First-principles data

calcium lanthanum manganese oxide CaLa2MnO6 (R-3, rhombohedral) by WC (remark: other calculations of this phase find no net moment) → magnetic moment 3.0 μB/formula unit